Computed values

According to r2SCAN + spin-orbit coupling, p-type carriers in Al4CoLa (Pmma) (remark: The undoped crystal's own electrons and holes change the coefficient by 10 μV/K or more up to 10²⁰ per cm³ at 300 K, up to 10²¹ at 600 K and up to 10²¹ at 900 K, and the second set's often at heavier doping and lower temperature too. Those values, of which some even have their sign reversed, hang on the overlap, and on giving electrons and holes the same relaxation time. HSE06 gives these bands no gap) has a 300 K Seebeck coefficient when doped to 1e+18 carriers per cubic centimeter of -5 μV/K, a 300 K Seebeck coefficient when doped to 1e+19 carriers per cubic centimeter of -5 μV/K, a 300 K Seebeck coefficient when doped to 1e+20 carriers per cubic centimeter of -1 μV/K and a 300 K Seebeck coefficient when doped to 1e+21 carriers per cubic centimeter of 15 μV/K.

At the HSE06 + spin-orbit coupling level, p-type carriers in zircon GeO4Th shows a 300 K Seebeck coefficient when doped to 1e+18 carriers per cubic centimeter of 713 μV/K, a 300 K Seebeck coefficient when doped to 1e+19 carriers per cubic centimeter of 515 μV/K, a 300 K Seebeck coefficient when doped to 1e+20 carriers per cubic centimeter of 320 μV/K and a 300 K Seebeck coefficient when doped to 1e+21 carriers per cubic centimeter of 143 μV/K.

According to HSE06 + spin-orbit coupling, electrons as charge carriers in O8Pt3Sr2 (C2/m) has a 300 K Seebeck coefficient when doped to 1e+18 carriers per cubic centimeter of -668 μV/K, a 300 K Seebeck coefficient when doped to 1e+19 carriers per cubic centimeter of -470 μV/K, a 300 K Seebeck coefficient when doped to 1e+20 carriers per cubic centimeter of -274 μV/K and a 300 K Seebeck coefficient when doped to 1e+21 carriers per cubic centimeter of -96 μV/K.

According to HSE06 + spin-orbit coupling, electrons as charge carriers in Ba4OPSb (I4mm) has a 300 K Seebeck coefficient when doped to 1e+18 carriers per cubic centimeter of -351 μV/K, a 300 K Seebeck coefficient when doped to 1e+19 carriers per cubic centimeter of -168 μV/K and a 300 K Seebeck coefficient when doped to 1e+20 carriers per cubic centimeter of -49 μV/K.

At the HSE06 + spin-orbit coupling level, p-type carriers in CdCsN3O6 (R3) shows a 300 K Seebeck coefficient when doped to 1e+18 carriers per cubic centimeter of 712 μV/K, a 300 K Seebeck coefficient when doped to 1e+19 carriers per cubic centimeter of 514 μV/K, a 300 K Seebeck coefficient when doped to 1e+20 carriers per cubic centimeter of 316 μV/K and a 300 K Seebeck coefficient when doped to 1e+21 carriers per cubic centimeter of 119 μV/K.

At the HSE06 + spin-orbit coupling level, p-type carriers in FLa3N4Si (Pnma) shows a 300 K Seebeck coefficient when doped to 1e+18 carriers per cubic centimeter of 640 μV/K, a 300 K Seebeck coefficient when doped to 1e+19 carriers per cubic centimeter of 442 μV/K, a 300 K Seebeck coefficient when doped to 1e+20 carriers per cubic centimeter of 244 μV/K and a 300 K Seebeck coefficient when doped to 1e+21 carriers per cubic centimeter of 67 μV/K.

According to HSE06 + spin-orbit coupling, electrons as charge carriers in BiSSbTe2 (R3m) has a 300 K Seebeck coefficient when doped to 1e+19 carriers per cubic centimeter of -76 μV/K and a 300 K Seebeck coefficient when doped to 1e+20 carriers per cubic centimeter of -42 μV/K.

According to r2SCAN + spin-orbit coupling, electrons as charge carriers in CaO6SnTe (P312) has a 300 K Seebeck coefficient when doped to 1e+18 carriers per cubic centimeter of -386 μV/K, a 300 K Seebeck coefficient when doped to 1e+19 carriers per cubic centimeter of -198 μV/K and a 300 K Seebeck coefficient when doped to 1e+20 carriers per cubic centimeter of -61 μV/K.

According to HSE06 + spin-orbit coupling, electrons as charge carriers in ordered Ga0.5Al0.5Te (P-6m2) has a 300 K Seebeck coefficient when doped to 1e+18 carriers per cubic centimeter of -498 μV/K, a 300 K Seebeck coefficient when doped to 1e+19 carriers per cubic centimeter of -302 μV/K, a 300 K Seebeck coefficient when doped to 1e+20 carriers per cubic centimeter of -120 μV/K and a 300 K Seebeck coefficient when doped to 1e+21 carriers per cubic centimeter of -36 μV/K.

According to r2SCAN + spin-orbit coupling, electrons in WMoS4 (P-6m2) (remark: The undoped crystal's own electrons and holes change the coefficient by 10 μV/K or more up to 10¹⁸ per cm³ at 900 K, and the second set's often at heavier doping and lower temperature too. Those values hang on the gap, and on giving electrons and holes the same relaxation time. r2SCAN usually makes a gap too narrow. HSE06 gives these bands a gap of 1.34 eV) has a 300 K Seebeck coefficient when doped to 1e+18 carriers per cubic centimeter of -584 μV/K, a 300 K Seebeck coefficient when doped to 1e+19 carriers per cubic centimeter of -386 μV/K, a 300 K Seebeck coefficient when doped to 1e+20 carriers per cubic centimeter of -200 μV/K and a 300 K Seebeck coefficient when doped to 1e+21 carriers per cubic centimeter of -72 μV/K.

According to HSE06, electrons in CsSmO2 (P63/mmc) has a 300 K Seebeck coefficient when doped to 1e+18 carriers per cubic centimeter of -513 μV/K, a 300 K Seebeck coefficient when doped to 1e+19 carriers per cubic centimeter of -317 μV/K, a 300 K Seebeck coefficient when doped to 1e+20 carriers per cubic centimeter of -139 μV/K and a 300 K Seebeck coefficient when doped to 1e+21 carriers per cubic centimeter of -35 μV/K.

At the r2SCAN + spin-orbit coupling level, p-type carriers in La2S5SnZn (Cmc21) (remark: The undoped crystal's own electrons and holes change the coefficient by 10 μV/K or more up to 10¹⁹ per cm³ at 900 K, and the second set's often at heavier doping and lower temperature too. Those values hang on the gap, and on giving electrons and holes the same relaxation time. r2SCAN usually makes a gap too narrow. HSE06 gives these bands a gap of 1.09 eV) shows a 300 K Seebeck coefficient when doped to 1e+18 carriers per cubic centimeter of 549 μV/K, a 300 K Seebeck coefficient when doped to 1e+19 carriers per cubic centimeter of 352 μV/K, a 300 K Seebeck coefficient when doped to 1e+20 carriers per cubic centimeter of 173 μV/K and a 300 K Seebeck coefficient when doped to 1e+21 carriers per cubic centimeter of 59 μV/K.

At the r2SCAN + spin-orbit coupling level, electrons as charge carriers in Au2BaF12 (P-4m2) shows a 300 K Seebeck coefficient when doped to 1e+18 carriers per cubic centimeter of -644 μV/K, a 300 K Seebeck coefficient when doped to 1e+19 carriers per cubic centimeter of -447 μV/K, a 300 K Seebeck coefficient when doped to 1e+20 carriers per cubic centimeter of -256 μV/K and a 300 K Seebeck coefficient when doped to 1e+21 carriers per cubic centimeter of -97 μV/K.

At the r2SCAN + spin-orbit coupling level, electrons as charge carriers in ordered Na0.5Li2.5Sn2 (R3m) (remark: The undoped crystal's own electrons and holes change the coefficient by 10 μV/K or more up to 10²¹ per cm³ at 300 K, up to 10²¹ at 600 K and up to 10²¹ at 900 K, and the second set's often at heavier doping and lower temperature too. Those values hang on the overlap, and on giving electrons and holes the same relaxation time. r2SCAN can close a real gap. HSE06 gives these bands no gap) shows a 300 K Seebeck coefficient when doped to 1e+18 carriers per cubic centimeter of -11 μV/K, a 300 K Seebeck coefficient when doped to 1e+19 carriers per cubic centimeter of -11 μV/K, a 300 K Seebeck coefficient when doped to 1e+20 carriers per cubic centimeter of -11 μV/K and a 300 K Seebeck coefficient when doped to 1e+21 carriers per cubic centimeter of -10 μV/K.

At the r2SCAN + spin-orbit coupling level, electrons as charge carriers in C (R-3m) (remark: The undoped crystal's own electrons and holes change the coefficient by 10 μV/K or more up to 10²⁰ per cm³ at 300 K, up to 10²⁰ at 600 K and up to 10²⁰ at 900 K, and the second set's often at heavier doping and lower temperature too. Those values hang on the overlap, and on giving electrons and holes the same relaxation time. r2SCAN can close a real gap. HSE06 gives these bands no gap) shows a 300 K Seebeck coefficient when doped to 1e+18 carriers per cubic centimeter of -5 μV/K, a 300 K Seebeck coefficient when doped to 1e+19 carriers per cubic centimeter of -15 μV/K and a 300 K Seebeck coefficient when doped to 1e+20 carriers per cubic centimeter of -53 μV/K.

According to HSE06 + spin-orbit coupling, p-type carriers in AgNO3 (Pbca) has a 300 K Seebeck coefficient when doped to 1e+18 carriers per cubic centimeter of 610 μV/K, a 300 K Seebeck coefficient when doped to 1e+19 carriers per cubic centimeter of 412 μV/K and a 300 K Seebeck coefficient when doped to 1e+20 carriers per cubic centimeter of 221 μV/K.

At the r2SCAN + spin-orbit coupling level, holes in Ca3(BO3)P (P63/mmc) shows a 300 K Seebeck coefficient when doped to 1e+18 carriers per cubic centimeter of 757 μV/K, a 300 K Seebeck coefficient when doped to 1e+19 carriers per cubic centimeter of 559 μV/K, a 300 K Seebeck coefficient when doped to 1e+20 carriers per cubic centimeter of 360 μV/K and a 300 K Seebeck coefficient when doped to 1e+21 carriers per cubic centimeter of 156 μV/K.

At the HSE06 + spin-orbit coupling level, p-type carriers in BLaS3 (Pna21) shows a 300 K Seebeck coefficient when doped to 1e+18 carriers per cubic centimeter of 724 μV/K, a 300 K Seebeck coefficient when doped to 1e+19 carriers per cubic centimeter of 526 μV/K, a 300 K Seebeck coefficient when doped to 1e+20 carriers per cubic centimeter of 330 μV/K and a 300 K Seebeck coefficient when doped to 1e+21 carriers per cubic centimeter of 144 μV/K.

According to r2SCAN + spin-orbit coupling, electrons as charge carriers in La2O6ScY (P21/c) has a 300 K Seebeck coefficient when doped to 1e+18 carriers per cubic centimeter of -578 μV/K, a 300 K Seebeck coefficient when doped to 1e+19 carriers per cubic centimeter of -380 μV/K, a 300 K Seebeck coefficient when doped to 1e+20 carriers per cubic centimeter of -194 μV/K and a 300 K Seebeck coefficient when doped to 1e+21 carriers per cubic centimeter of -66 μV/K.

According to HSE06 + spin-orbit coupling, holes in K2AgAs (Cmcm) has a 300 K Seebeck coefficient when doped to 1e+18 carriers per cubic centimeter of 630 μV/K, a 300 K Seebeck coefficient when doped to 1e+19 carriers per cubic centimeter of 434 μV/K, a 300 K Seebeck coefficient when doped to 1e+20 carriers per cubic centimeter of 252 μV/K and a 300 K Seebeck coefficient when doped to 1e+21 carriers per cubic centimeter of 118 μV/K.

According to HSE06 + spin-orbit coupling, electrons as charge carriers in Ag2Se2Sr (P-3m1) has a 300 K Seebeck coefficient when doped to 1e+18 carriers per cubic centimeter of -254 μV/K, a 300 K Seebeck coefficient when doped to 1e+19 carriers per cubic centimeter of -95 μV/K and a 300 K Seebeck coefficient when doped to 1e+20 carriers per cubic centimeter of -26 μV/K.

According to HSE06 + spin-orbit coupling, holes in BiInO3 (Pcca) has a 300 K Seebeck coefficient when doped to 1e+18 carriers per cubic centimeter of 676 μV/K, a 300 K Seebeck coefficient when doped to 1e+19 carriers per cubic centimeter of 480 μV/K, a 300 K Seebeck coefficient when doped to 1e+20 carriers per cubic centimeter of 294 μV/K and a 300 K Seebeck coefficient when doped to 1e+21 carriers per cubic centimeter of 136 μV/K.

According to r2SCAN + spin-orbit coupling, electrons as charge carriers in Ge7Si25 (P1) (remark: The undoped crystal's own electrons and holes change the coefficient by 10 μV/K or more up to 10¹⁸ per cm³ at 600 K and up to 10¹⁹ at 900 K, and the second set's often at heavier doping and lower temperature too. Those values hang on the gap, and on giving electrons and holes the same relaxation time. r2SCAN usually makes a gap too narrow. HSE06 gives these bands a gap of 1.03 eV) has a 300 K Seebeck coefficient when doped to 1e+18 carriers per cubic centimeter of -518 μV/K, a 300 K Seebeck coefficient when doped to 1e+19 carriers per cubic centimeter of -320 μV/K, a 300 K Seebeck coefficient when doped to 1e+20 carriers per cubic centimeter of -134 μV/K and a 300 K Seebeck coefficient when doped to 1e+21 carriers per cubic centimeter of -32 μV/K.

At the HSE06 + spin-orbit coupling level, electrons in Zn3Mo2O9 (P21/m) (remark: The electrons are so heavy that they may hop rather than move in bands, which the calculation assumes) shows a 300 K Seebeck coefficient when doped to 1e+18 carriers per cubic centimeter of -683 μV/K, a 300 K Seebeck coefficient when doped to 1e+19 carriers per cubic centimeter of -484 μV/K, a 300 K Seebeck coefficient when doped to 1e+20 carriers per cubic centimeter of -290 μV/K and a 300 K Seebeck coefficient when doped to 1e+21 carriers per cubic centimeter of -116 μV/K.